Calculated properties

Calculations on Li2AcPuSe4 (space group P2/m, No. 10) with r²SCAN+rVV10 yield an effective mass of holes in the b direction of 4.8 mₑ and an effective mass of holes in the [101] direction of 10 mₑ.